Calculated properties

formula & space group & functional & result \\
\hline
BCa2Ru2Si2 & C2/m & r²SCAN & energy above the convex hull 31 meV/atom; E_coh per atom 5.27 eV/atom; density of states at the Fermi level 0.31 per eV per atom; unrenormalized Sommerfeld coefficient γ0 5.18 mJ/(mol K²); ρ_calc 4.66 g cm⁻³ \\
Al2BaZn9 & I41/amd & r²SCAN & energy above the convex hull 44 meV/atom; E_coh per atom 2.04 eV/atom; density of states at the Fermi level 0.29 per eV per atom; unrenormalized Sommerfeld coefficient γ0 8.3 mJ/(mol K²); ρ_calc 6.35 g cm⁻³ \\
Zr5Ru19P12 & P-62m & r²SCAN & energy above the convex hull 0.0 meV/atom; E_coh per atom 6.13 eV/atom; density of states at the Fermi level 0.46 per eV per atom; unrenormalized Sommerfeld coefficient γ0 39.2 mJ/(mol K²); ρ_calc 8.90 g cm⁻³ \\
Ag3Au12Sn & P4/mmm & r²SCAN & energy above the convex hull 28 meV/atom; E_coh per atom 3.34 eV/atom; density of states at the Fermi level 0.29 per eV per atom; unrenormalized Sommerfeld coefficient γ0 10.9 mJ/(mol K²); ρ_calc 16.35 g cm⁻³; formation energy E_f calculated with spin–orbit coupling (SOC) -0.029 eV/atom \\
InRb2Sb2Sr & Ibam & r2SCAN+rVV10 & energy above the convex hull 90 meV/atom; E_coh per atom 2.63 eV/atom; density of states at the Fermi level 0.28 per eV per atom; unrenormalized Sommerfeld coefficient γ0 3.96 mJ/(mol K²); ρ_calc 4.26 g cm⁻³; formation energy E_f calculated with spin–orbit coupling (SOC) -0.663 eV/atom \\
Ge2LaMn3 & P63/mmc & r²SCAN & energy above the convex hull 53 meV/atom; E_coh per atom 4.05 eV/atom; density of states at the Fermi level 0.63 per eV per atom; unrenormalized Sommerfeld coefficient γ0 8.94 mJ/(mol K²); ρ_calc 6.46 g cm⁻³ \\
Ag8CaGa4 & I4/mmm & r²SCAN & energy above the convex hull 31 meV/atom; E_coh per atom 2.93 eV/atom; density of states at the Fermi level 0.25 per eV per atom; unrenormalized Sommerfeld coefficient γ0 7.7 mJ/(mol K²); ρ_calc 8.47 g cm⁻³ \\
As2CuSb & I-42d & r2SCAN+rVV10 & energy above the convex hull 67 meV/atom; E_coh per atom 3.20 eV/atom; density of states at the Fermi level 0.09 per eV per atom; unrenormalized Sommerfeld coefficient γ0 0.84 mJ/(mol K²); ρ_calc 5.83 g cm⁻³; formation energy E_f calculated with spin–orbit coupling (SOC) 0.062 eV/atom \\
CFe2GePu & Cmcm & r²SCAN & energy above the convex hull 49 meV/atom; E_coh per atom 5.05 eV/atom; density of states at the Fermi level 0.94 per eV per atom; unrenormalized Sommerfeld coefficient γ0 11.05 mJ/(mol K²); ρ_calc 10.17 g cm⁻³; formation energy E_f calculated with spin–orbit coupling (SOC) -0.254 eV/atom \\
AgSc3Zn8 & P3m1 & r²SCAN & energy above the convex hull 18 meV/atom; E_coh per atom 2.56 eV/atom; density of states at the Fermi level 0.56 per eV per atom; unrenormalized Sommerfeld coefficient γ0 15.7 mJ/(mol K²); ρ_calc 6.59 g cm⁻³ \\
CoTi8V2 & C2/m & r²SCAN & energy above the convex hull 41 meV/atom; E_coh per atom 4.72 eV/atom; density of states at the Fermi level 0.79 per eV per atom; unrenormalized Sommerfeld coefficient γ0 20.5 mJ/(mol K²); ρ_calc 5.15 g cm⁻³ \\
As4HfPd4TiZr & Pm & r²SCAN & energy above the convex hull 13 meV/atom; E_coh per atom 4.90 eV/atom; density of states at the Fermi level 0.14 per eV per atom; unrenormalized Sommerfeld coefficient γ0 3.6 mJ/(mol K²); ρ_calc 8.91 g cm⁻³; formation energy E_f calculated with spin–orbit coupling (SOC) -0.837 eV/atom \\